## orthorhombic HfNi5P2 (Immm, #71)
r2SCAN results
convex hull distance ΔE_hull: 52 meV per atom
E_coh per atom: 5.20 eV per atom
density of states at the Fermi level: 0.70 per eV per atom
unenhanced Sommerfeld coefficient γ: 13.20 mJ/(mol K²)
D_calc: 9.21 g/cm^3
spin-orbit-corrected formation energy per atom: -0.648 eV per atom

## monoclinic Ba4Ag2Au (C2/m, #12)
r2SCAN results
convex hull distance ΔE_hull: 17 meV per atom
E_coh per atom: 2.85 eV per atom
density of states at the Fermi level: 0.76 per eV per atom
unenhanced Sommerfeld coefficient γ: 12.53 mJ/(mol K²)
D_calc: 5.45 g/cm^3
spin-orbit-corrected formation energy per atom: -0.373 eV per atom

## ScMgIn (P3m1)
r2SCAN results
convex hull distance ΔE_hull: 42 meV per atom
E_coh per atom: 3.06 eV per atom
density of states at the Fermi level: 0.52 per eV per atom
unenhanced Sommerfeld coefficient γ: 3.66 mJ/(mol K²)
D_calc: 4.60 g/cm^3

## YMgPd4In2 (R-3m)
r2SCAN results
convex hull distance ΔE_hull: 18 meV per atom
E_coh per atom: 4.15 eV per atom
density of states at the Fermi level: 0.32 per eV per atom
unenhanced Sommerfeld coefficient γ: 5.92 mJ/(mol K²)
D_calc: 8.88 g/cm^3

## tetragonal BaAg2Ga2 (P4/nmm, #129)
r2SCAN results
convex hull distance ΔE_hull: 58 meV per atom
E_coh per atom: 2.99 eV per atom
density of states at the Fermi level: 0.62 per eV per atom
unenhanced Sommerfeld coefficient γ: 7.35 mJ/(mol K²)
D_calc: 6.96 g/cm^3

## orthorhombic Zr3Ag4Zn2 (Cccm, #66)
r2SCAN results
convex hull distance ΔE_hull: 24 meV per atom
E_coh per atom: 3.65 eV per atom
density of states at the Fermi level: 0.33 per eV per atom
unenhanced Sommerfeld coefficient γ: 7.02 mJ/(mol K²)
D_calc: 8.62 g/cm^3

## tetragonal Pt2Ni3Cu (P4/mmm, #123)
PBEsol+DMFT results
Sommerfeld constant: 40.644 mJ/(mol K²)

## hexagonal zinc selenide (ZnSe)
PET-OMAD-S (machine-learned potential) results
lowest zone-center optical phonon frequency (negative if imaginary): 54.42 1/cm
average linear thermal expansion coefficient at 300 K: 8.921 ppm/K
linear thermal expansivity normal to the c-axis at 300 K: 8.994 ppm/K
linear thermal expansion coefficient parallel to the c axis at 300 K: 8.775 ppm/K
mode-averaged Grüneisen parameter at T = 300 K: 0.969
heat capacity C_p at 300 K: 47.70 J/(mol K)
measured: ZnSe (F-43m): linear thermal expansion coefficient 7.1 10⁻⁶/K (273 K), heat capacity 49 J/(mol K) (300 K); ZnSe (sphalerite, F-43m): linear thermal expansion coefficient 7.2 10⁻⁶/K; ZnSe (zincblende, F-43m): linear thermal expansion coefficient 7.6 10⁻⁶/K, Grüneisen parameter 0 (low-temperature limit, from thermal expansion)

## tetragonal Mg4TiIn5 (P4/mmm, #123)
r2SCAN results
convex hull distance ΔE_hull: 39 meV per atom
E_coh per atom: 2.49 eV per atom
density of states at the Fermi level: 0.45 per eV per atom
unenhanced Sommerfeld coefficient γ: 10.7 mJ/(mol K²)
D_calc: 5.46 g/cm^3

## triclinic BaGeB2S6 (P1, #1)
r2SCAN results
vibrational entropy at 50 K: 23 J/(mol K)
vibrational entropy at 100 K: 71 J/(mol K)
vibrational entropy at 200 K: 163 J/(mol K)
vibrational entropy at 298 K: 237 J/(mol K)
vibrational entropy at 600 K: 391 J/(mol K)
vibrational entropy at 1000 K: 514 J/(mol K)

## tetragonal Ni2O(PO4) (I41/amd, #141)
r2SCAN+U results
convex hull distance ΔE_hull: 33 meV per atom
density of states at the Fermi level: 0.21 per eV per atom
unenhanced Sommerfeld coefficient γ: 3.84 mJ/(mol K²)
D_calc: 4.54 g/cm^3

## hexagonal Gd5Ge3C (P63/mcm, #193)
r2SCAN results
convex hull distance ΔE_hull: 39 meV per atom
E_coh per atom: 5.14 eV per atom
density of states at the Fermi level: 0.63 per eV per atom
unenhanced Sommerfeld coefficient γ: 13.32 mJ/(mol K²)
D_calc: 8.06 g/cm^3